Calculated properties

## tetragonal Bi2K2LaLi [No. 115]
r²SCAN results
magnetic moment per formula unit: 0.00 μB

## orthorhombic IrRu2V [No. 40]
r²SCAN results
magnetic moment per formula unit: 0.34 μB

## monoclinic BrSe2 [No. 12]
r2SCAN+rVV10 results
magnetic moment per formula unit: 0.00 μB

## LaMg5Pd2 [Immm]
r²SCAN results
magnetic moment per formula unit: 0.00 μB

## orthorhombic EuFI [No. 62]
r2SCAN+rVV10 results
magnetic moment per formula unit: 7.00 μB

## monoclinic Cl8Na2NpPu [No. 10]
r2SCAN+rVV10 results
magnetic moment per formula unit: 9.0 μB

## CrAu2Ni [I-4m2]
LDA results
magnetic moment per formula unit: 0.00 μB

## hexagonal Sb3Y5 [No. 193]
GGA-PBEsol results
magnetic moment per formula unit: 0.00 μB

## rhombohedral InS2SbSe [No. 160]
r2SCAN+rVV10 results
magnetic moment per formula unit: 0.00 μB

## Co7PN [F-43m]
GGA-PBE results
magnetic moment per formula unit: 8.36 μB

## orthorhombic EuIrNi [No. 74]
r²SCAN results
magnetic moment per formula unit: 6.34 μB

## rhombohedral BaO6PbZr2 [No. 146]
r²SCAN results
magnetic moment per formula unit: 0.00 μB